First-principles data

formula & symmetry & system & method & remark & result \\
\hline
SnAlMn$_4$C$_2$ & P-6m2, no. 187 & - & DFT-r2SCAN & not the ground state; doubtful & lowest zone-centre optic mode frequency (negative when imaginary) 68.42 cm-1 \\
AlPO$_4$ & F-43m, no. 216 & in the unit cell of AlVO$_4$ & PET-OMAD-S (machine-learned potential) & - & lowest zone-centre optic mode frequency (negative when imaginary) 180.5 cm-1 \\
Sn$_2$STe$_3$ & P-3m1, no. 164 & - & r2SCAN+rVV10 & - & lowest zone-centre optic mode frequency (negative when imaginary) -81.63 cm-1 \\
PbAs$_2$Te$_4$ & R-3m, no. 166 & - & r2SCAN+rVV10 & - & lowest zone-centre optic mode frequency (negative when imaginary) 29.00 cm-1 \\
PbMnO$_3$ & R-3, no. 148 & - & DFT-PBEsol & - & lowest zone-centre optic mode frequency (negative when imaginary) 84.02 cm-1 \\
ZnCuAgBa & R3m, no. 160 & - & SevenNet-l3i5 (machine-learned potential) & - & lowest zone-centre optic mode frequency (negative when imaginary) 52.68 cm-1 \\
Mg2GeSi & Amm2 & - & PET-OMat-S (machine-learned potential) & - & lowest zone-centre optic mode frequency (negative when imaginary) -33.38 cm-1 \\
VMn$_2$S$_4$ & C2/m, no. 12 & - & SevenNet-0 (machine-learned potential) & - & lowest zone-centre optic mode frequency (negative when imaginary) -72.96 cm-1 \\
Nb$_3$Ta$_4$ & P6/mmm, no. 191 & - & DFT-PBEsol & - & lowest zone-centre optic mode frequency (negative when imaginary) 74.36 cm-1 \\
ScPbSnI$_7$ & Cm, no. 8 & - & DFT-PBEsol & - & lowest zone-centre optic mode frequency (negative when imaginary) 13.91 cm-1; average ε$_∞$ 7.192; n$_∞$ (orientational average) 2.682 \\
RbTl$_3$S$_2$ & P-4m2, no. 115 & at 0.5 gigapascals & PET-OMat-S (machine-learned potential) & - & lowest zone-centre optic mode frequency (negative when imaginary) -73.68 cm-1 \\
Hf2MnRu & Fm-3m & on the lattice of Ta2MnRu & PET-OMat-S (machine-learned potential) & - & lowest zone-centre optic mode frequency (negative when imaginary) 173.1 cm-1 \\